Simulation summary

compound & symmetry & functional & calculated minimum vertical gap between the valence and conduction bands [eV] & mass density [g/cm^3] \\
\hline
magnesium disulfate (MgS2O7) & Imm2 & HSE06 & 7.51 & 2.04 \\